{"compound": "TaP", "space_group": "I4₁md, no. 109", "method": "PET-MAD-S 1.6+D3(BJ) (machine-learned potential)", "cell volume (8 atoms) [Å³]": 123.3}
{"compound": "TlCs₃Cl₆", "space_group": "Fm3̄m, no. 225", "method": "MACE-MPA-0 (machine-learned potential)", "unit cell volume (40 atoms) [Å³]": 1611, "volume per atom [Å³]": 40.29}
{"compound": "CsTbO2", "space_group": "P63/mmc", "method": "r²SCAN+rVV10", "cell volume [Å³]": 147.1, "number of formula units Z": 2}
{"compound": "AlInPd₂", "space_group": "Fm3̄m, no. 225", "method": "r2SCAN", "cell volume V [Å³]": 254.2, "number of formula units Z": 4}